ordered W0.5Mo0.5Se2 (P-6m2); a fit to the RPA's screening (on r2SCAN's bands); screening wave vector 1.35 Å⁻¹
SrCa2AlN3 (P2_1/c); a fit to the RPA's screening (on r2SCAN's bands); screening wave vector 1.33 Å⁻¹